Calculated properties

We ran r2SCAN, of the electrons alone, at long wavelengths on Mg4As2Se [R-3m, #166] and found that its linear birefringence is 0.074 and its index of refraction (n) is 2.778.
We ran r2SCAN+rVV10 on BaSiF6 (barium silicofluoride) [R-3m, #166] and found that its shear modulus G is 31 GPa and its Young's modulus is 81 GPa.
When SrLi4Te3 [R-3m, #166] is calculated with PBE, the formation energy is -1.2 eV/atom.
We ran r2SCANh on HgSi2O5 [C2] and found that its formation energy is -2.3 eV/atom.
When BaCuScS3 [Cmcm] is calculated with r2SCAN+rVV10, the reaction energy for loss of solid sulfur is 1.73 eV per S atom and the first-stage gravimetric sulfur release capacity is 4.7 %.
We ran r2SCAN+rVV10 on BeZn2Cs2Se4 [Ibam, #72] and found that its ρ_calc is 5.00 g cm⁻³ and its E_coh is 3.29 eV/atom.
We ran PET-MAD-S 1.6+D3(BJ) (machine-learned potential) on a nanosheet of HfSSe [P3m1, #156] (3 layers) and found that its cleavage energy Ecl is 0.4 J/m2.
When Sr4Bi2O [I4mm] is calculated with r2SCAN+rVV10, the volume per atom is 31 Å³ per atom.